Task: estimate the r2SCAN, against HSE06's band edges result for cobalt incorporated on the copper sublattice (Co(Cu)) in monoclinic Cu₂HgGeTeS₃ [Cm, #8].
Answer: donor ionisation energy (EC − ED) 0.17 eV, ionization energy of the deepest defect level, measured from the nearer band edge 0.17 eV, photon energy ħω_max at the maximum of the defect emission band 0.50 eV and classical carrier capture barrier ΔEb 0.34 eV

Q: What does r2SCAN+U give for BaYCoMnO5 [Cm]?
A: The ΔEf is -2.6 eV atom⁻¹.

Q: What does r2SCAN give for hexagonal Y₃Sc₂Sb₃ [P6₃/mcm, #193]?
A: The crystal density is 5.85 g/cc, the decomposition energy (negative if stable) is 41 meV/atom, the cohesive energy Ec is 4.57 eV atom⁻¹ and the N(EF) is 0.59 per eV per atom.

Task: estimate the r2SCAN result for FePtSb4 [P2/m].
Answer: N(EF) including spin-orbit coupling 0.23 per eV per atom

Task: estimate the r2SCAN result for orthorhombic CuCrTeO₆ [Pnn2, #34].
Answer: ΔEf -1.3 eV atom⁻¹

Task: estimate the r2SCAN result for barite-type CaSO₄.
Answer: energy above hull (E_hull) 44 meV/atom, cohesive energy Ec 5.08 eV atom⁻¹ and crystal density 3.20 g/cc
In experiments on CaSO4 (Cmcm), the cohesive energy is 2887.8 kJ/mol (298 K, enthalpy of atomisation at 298.15 K). In experiments on CaSO4 (anhydrite, Cmcm), the density is 2.98 g/cm³ (specific gravity).

Task: estimate the r2SCAN result for a (102) slab of tetragonal FeAl₃Sb₄ [P-4m2, #115] (remark: may be polar).
Answer: E_surf 0.6 J/m2

Q: What does WC give for tetragonal LiYTe₂ [I4₁/amd, #141]?
A: The mh* (harmonic average over directions) is 0.306 m_e, the isotropic shear modulus μ (Hill approximation) is 25.77 GPa, the Hill Young's modulus EH is 64.10 GPa, the C11 is 117.9 GPa and the C12 is 19.83 GPa.

Task: estimate the r2SCAN+U result for monoclinic CuP₂O₆ [C2/c, #15].
Answer: highest spin moment in any atom-centred sphere 0.80 Bohr magnetons

Q: What does r2SCAN+rVV10 give for monoclinic RbAgHfTe₃ [P2₁/m, #11]?
A: The me* along b is 0.26 m_e, the electron m* (∥ a) is 0.93 m_e and the effective electron mass along c* is 22 m_e.

Task: estimate the r2SCAN+rVV10 result for rhombohedral Lu₂PtTe₂ [R-3m, #166].
Answer: V/N 29 A^3/atom

Task: estimate the r2SCAN result for trigonal SrMgZn₂In₂ [P-3m1, #164].
Answer: product of resistivity and electron mean free path along the least favourable axis 20.9 ×10⁻¹⁶ Ω m²

Q: What does r2SCAN+U give for hexagonal Fe₃Rh₇O₁₅ [P6₃/mcm, #193]?
A: The magnetisation μ₀M with spins free to rotate is 0.00 T and the EFM − E_min (minimum over collinear and non-collinear orders) is 319 meV per magnetic atom.

Q: What does r2SCAN give for orthorhombic K₂Zr₂O₅ [Pnna, #52]?
A: The elastic modulus c11 is 181 GPa, the elastic modulus c12 is 83.6 GPa, the elastic modulus c13 is 42.8 GPa, the elastic modulus c22 is 173 GPa, the elastic modulus c23 is 64.1 GPa and the elastic modulus c33 is 108 GPa.

Q: What does r2SCAN give for orthorhombic ZrCoZn₂ [Cmcm, #63]?
A: The distance between the nearest cobalt and zinc atoms is 2.44 Å and the distance between the nearest zirconium and cobalt atoms is 2.60 Å.

Task: estimate the r2SCAN result for orthorhombic Sc₆Pd₅ [Cmmm, #65].
Answer: ΔEf -0.8 eV atom⁻¹

Task: estimate the r2SCAN result for hexagonal NaBaPtH₃ [P6₃/mmc, #194].
Answer: energy spacing of the two uppermost valence bands 0.55 eV

Task: estimate the PET-MAD-S 1.6+D3(BJ) (machine-learned potential) result for monoclinic HfS₃ [P2₁/m, #11].
Answer: isotropic shear modulus μ (Hill approximation) 27.46 GPa, Hill Young's modulus EH 66.97 GPa and ν_VRH 0.220

Task: estimate the r2SCAN+rVV10 with HSE06 band edges result for interstitial H in CsErCdTe3 [Cmcm] (in the growth that favours it most) (remark: further charges may be stable).
Answer: formation energy with the Fermi level at midgap 1.82 eV

Q: What does r2SCAN give for monoclinic Zn₁₁InGa [C2/m, #12]?
A: The product of resistivity and electron mean free path along the least favourable axis is 12.8 ×10⁻¹⁶ Ω m².

Task: estimate the r2SCAN result for GaNbO4 [P2/c].
Answer: Vzz at the Ga nucleus 1.71 ×10²¹ V/m², EFG asymmetry parameter η at the Ga site 0.29, size of the Ga NMR quadrupolar coupling CQ 7.05 MHz, highest nuclear quadrupole resonance frequency of gallium 3.58 MHz, Vzz at the Nb nucleus 9.63 ×10²¹ V/m² and EFG asymmetry parameter η at the Nb site 0.09

Task: estimate the PET-OMat-S (machine-learned potential) result for ScNi2Si [P63/mmc].
Answer: lowest q = 0 optical phonon frequency ν_opt (minus sign if imaginary) 88.83 1/cm

Q: What does PET-MAD-S 1.6 (machine-learned potential) give for Sn4PbSe5 [I4/m] (-1.2% uniaxial strain along [100])?
A: The V/N is 28 A^3/atom.

Q: What does r2SCAN give for orthorhombic ScPd₂Sb [Pmmn, #59]?
A: The ε1 at 633 nm is 2.6 and the dielectric loss factor ε″ at 633 nm wavelength is 21.